First-principles data

a dielectric-dependent hybrid with spin–orbit coupling predicts that the SrSn0.25Ti0.75O3/CaTiO3 interface, pseudomorphic on SrTiO3(001) has a hole barrier from SrSn0.25Ti0.75O3 into CaTiO3 of -0.087 eV, a computed Eg(SrSn0.25Ti0.75O3) of 3.813 eV and a computed Eg(CaTiO3) of 3.834 eV. a dielectric-dependent hybrid with spin–orbit coupling gives the PbTiO3/KNb0.5Sb0.5O3 interface, pseudomorphic on KNb0.5Sb0.5O3(001) a hole barrier from PbTiO3 into KNb0.5Sb0.5O3 of 1.43 eV, a computed Eg(PbTiO3) of 2.38 eV and a computed Eg(KNb0.5Sb0.5O3) of 4.53 eV. a dielectric-dependent hybrid with spin–orbit coupling predicts that the Sr0.5Pb0.5TiO3/NaNbO3 interface, pseudomorphic on SrTiO3(001) has a hole barrier from Sr0.5Pb0.5TiO3 into NaNbO3 of 1.212 eV, a computed Eg(Sr0.5Pb0.5TiO3) of 2.535 eV and a computed Eg(NaNbO3) of 3.481 eV. a dielectric-dependent hybrid with spin–orbit coupling predicts that the La0.5Y0.5ScO3/SrZr0.75Hf0.25O3 interface, pseudomorphic on SrZr0.75Hf0.25O3(001) has a hole barrier from La0.5Y0.5ScO3 into SrZr0.75Hf0.25O3 of 0.652 eV, a computed Eg(La0.5Y0.5ScO3) of 6.051 eV and a computed Eg(SrZr0.75Hf0.25O3) of 6.032 eV. a dielectric-dependent hybrid with spin–orbit coupling gives the β-Al0.5In0.25Ga1.25O3/β-(Al0.75Ga0.25)2O3 interface, pseudomorphic on β-Al1.5In0.25Ga0.25O3(010) (remark: this method failed a lab check: barrier for holes) a hole barrier from β-Al0.5In0.25Ga1.25O3 into β-(Al0.75Ga0.25)2O3 of 0.291 eV. HSE06 with spin–orbit coupling predicts that the ZnCdS (Zn content 31.25%)/Ge interface, pseudomorphic on Ge(110) has a hole barrier from Zn0.3125Cd0.6875S into Ge of -1.965 eV, a computed Eg(Zn0.3125Cd0.6875S) of 2.363 eV and a computed Eg(Ge) of 0.716 eV. a dielectric-dependent hybrid with spin–orbit coupling predicts that the KTaO3/SrZrO3 interface, pseudomorphic on SrZrO3(001) has a hole barrier from KTaO3 into SrZrO3 of 0.556 eV, a computed Eg(KTaO3) of 3.526 eV and a computed Eg(SrZrO3) of 5.925 eV. a dielectric-dependent hybrid with spin–orbit coupling gives the β-(Al0.75In0.25)2O3/β-(Al0.25Ga0.75)2O3 interface, pseudomorphic on β-Ga2O3(001) (remark: this method failed a lab check: barrier for holes) a hole barrier from β-(Al0.75In0.25)2O3 into β-(Al0.25Ga0.75)2O3 of -0.323 eV.